Q: What does SevenNet-l3i5 (machine-learned potential) give for rhombohedral ordered Mg0.25Cd0.75S0.5Se0.5 in R3m, #160?
A: The unit cell volume (hexagonal axes, 24 atoms) is 653.6 Å³ and the volume per atom is 27.23 Å³.

Task: estimate the r2SCAN result for trigonal RbTa3O6(SeO3)2 in P-3m1, #164.
Answer: unit cell volume (Z = 1) 274.0 Å³